Computed values

Al(100) grown on TaVO5(100) by r²SCAN+rVV10 => shortest nearest-neighbor distance across the interface 1.83 Å, interfacial dipole shift -1.63 eV
MgAu(111) grown on La3TaO7(110) by r²SCAN+rVV10 => shortest nearest-neighbor distance across the interface 1.90 Å, interfacial dipole shift 2.33 eV
P42/mnm MoO2(101) on P63mc InN(10-10) by r²SCAN+rVV10 => shortest nearest-neighbor distance across the interface 1.81 Å, interfacial dipole shift -0.92 eV
Pnma NiSi(111) on R-3m KSmS2(10-14) by r²SCAN+rVV10 => shortest nearest-neighbor distance across the interface 2.17 Å, interfacial dipole shift 0.98 eV
Al(110) grown on LuTaO4(010) by r²SCAN+rVV10 => shortest nearest-neighbor distance across the interface 1.87 Å, interfacial dipole shift 0.581 eV
Rh(100) grown on SrAgP(10-10) by r²SCAN+rVV10 => shortest nearest-neighbor distance across the interface 2.26 Å, interfacial dipole shift 1.38 eV
Tm(0001) grown on SnS2(0001) by r²SCAN+rVV10 => shortest nearest-neighbor distance across the interface 2.53 Å, interfacial dipole shift -2.98 eV
Fm-3m Ag(110) on Aem2 Bi2TeO5(100) by r²SCAN+rVV10 => shortest nearest-neighbor distance across the interface 2.36 Å, interfacial dipole shift 0.575 eV